formula, symmetry, method, result, expt.
tetragonal calcium iridium copper silicide (CaIrCuSi2), I-4m2, r²SCAN, real permittivity ε′ at 633 nm -8.7; imaginary relative permittivity (2nk) at 633 nm 7.8, -
orthorhombic Ag2K2GeSe4, Fddd, r²SCAN+rVV10, distance to the convex hull 0.0 meV atom⁻¹; cohesive energy E_c 3.29 eV/atom; density 4.63 g/cm^3, Ag2K2GeSe4 (orthorhombic): density = 4.56 g/cm³ (X-ray density)
Hf6MnBi2, P-62m, r²SCAN, formation energy -0.20 eV/atom, -
NiGa2Te4, P1, r²SCAN+rVV10, NN Ni–Te separation 2.53 Å; NN Ga–Te separation 2.63 Å, -